DFT results

Formula & Space group & Functional & Volume [Å³ per atom] \\
\hline
monoclinic KMo$_2$O$_2$Cl$_7$ & C2/c & r2SCAN+U+rVV10 & 24.9 \\
hexagonal InTa$_7$O$_{19}$ & P$\bar{6}$c2 & r2SCAN & 12.3 \\
RbCu4F8 & C2/m & r2SCAN+U & 17.5 \\
chalcopyrite MgSnSb$_2$ & - & r2SCAN+rVV10 & 34.3 \\
triclinic NaLa$_7$Ni$_8$O$_{16}$(O$_2$)$_8$ & P$\bar{1}$ & r2SCAN+U & 13.0 \\
orthorhombic CoAuIn & Imma & OFR2 & 17.8 \\
cubic Cs$_2$NpBr$_6$ & Fm$\bar{3}$m & MACE-MPA-0+D3(BJ) (machine-learned potential) & 37.9 \\
monoclinic SnGe$_2$Te$_4$ & C2/m & r2SCAN+rVV10 & 29.7 \\
monoclinic PbVBr$_4$ & C2/m & r2SCAN+U+rVV10 & 30.1 \\
orthorhombic Ti$_2$PbB & Cmcm & r2SCAN & 17.0 \\
monoclinic CuRuO$_4$ & P2$_1$/c & r2SCAN+U & 10.4 \\
orthorhombic TaCrCo & Amm2 & r2SCAN & 13.2 \\